Simulation summary

* Al3PtZr2 (No. 166): r2SCAN meta-GGA unit-cell volume (hexagonal axes, 18 atoms) 310.3 Å³, volume per atom 17.24 Å³
* RuThDy2 (No. 62): r2SCAN meta-GGA unit cell volume (Z = 4) 438.4 Å³
* Cu2GeTe3 (No. 9): MACE-MPA-0 (machine-learned potential) unit-cell volume 665.8 Å³, number of formula units Z 4
* Ga5PtU (No. 123): HSE06 hybrid DFT (remark: doubtful: the cells may be in different spin or electronic states, so their differences needn't come from the stated change) cell volume V 129.4 Å³, number of formula units Z 1
* LuSiSe3 (No. 148): r²SCAN+rVV10 conventional cell volume (hexagonal axes) 771.9 Å³, number of formula units Z 6
* Li2CaPbBr6 (R3): r2SCAN meta-GGA unit cell volume (hexagonal axes) 868.9 Å³, number of atoms in the cell 30
* Rb3LiSi4 (P213): r²SCAN+rVV10 unit-cell volume (64 atoms) 2036 Å³
* K3Cs3GeI8 (No. 166): r²SCAN+rVV10 unit cell volume (hexagonal axes, Z = 3) 2264 Å³
* Ga2AlP2As (P3m1): PET-OMat-S (machine-learned potential) volume of the conventional unit cell 130.6 Å³, number of formula units Z 1
* Pd4Pt3 (Imm2): GGA-PBEsol unit cell volume (14 atoms) 205.9 Å³, volume per atom 14.71 Å³
* Al2In2PSb3 (No. 115): N12 unit cell volume 232.4 Å³, number of atoms in the cell 8, volume per atom 29.05 Å³
* A15 AuV3 (No. 223): GGA-PBEsol unit-cell volume 110.9 Å³, number of formula units Z 2, volume per atom 13.87 Å³
* Fe2NiCl6 (No. 15): r²SCAN+U+rVV10 conventional cell volume 803.2 Å³, number of formula units Z 4
* NiAcSb (No. 194): r2SCAN meta-GGA unit cell volume 154.3 Å³, number of formula units Z 2, volume per atom 25.72 Å³
* Co3Mg2As (No. 166): MS-PBEl unit cell volume (hexagonal axes, Z = 3) 243.4 Å³
* C10H8Br2F2Sb2Ni (P-1): rVV10 unit cell volume (Z = 1) 325.6 Å³